DFT results

## TiV4Fe5 [No. 123]
DFT-r2SCAN results
energy above hull: 45 meV/atom
cohesive energy: 4.76 eV/atom
states at Fermi level: 0.74 per eV per atom
unenhanced Sommerfeld coefficient: 17.5 mJ/(mol K²)
density: 6.87 g/cm³

## anti-Th3P4-type La4Bi3
PBEsol, quasi-harmonic to first order, at constant pressure, with the electrons' part, if any results
heat capacity at constant pressure at 300 K by PBEsol: 180.6 J/(mol K)

## spinel Lu2CdSe4
r2SCAN+rVV10, harmonic, at constant volume results
harmonic heat capacity at 298 K by r2SCAN: 168.7 J/(mol K)

## Y4ZnAl3 [No. 123]
DFT-r2SCAN results
energy above hull: 22 meV/atom
cohesive energy: 4.03 eV/atom
states at Fermi level: 0.42 per eV per atom
unenhanced Sommerfeld coefficient: 8.00 mJ/(mol K²)
density: 4.49 g/cm³